Calculated properties

Task: estimate the PET-OMat-S (machine-learned potential) result for Pt2Ta (I4/mmm, No. 139).
Answer: unit cell volume (Z = 2) 98.66 Å³

Task: estimate the PBEsol result for Ta3CrAl2C2 (P3m1).
Answer: unit cell volume (8 atoms) 106.8 Å³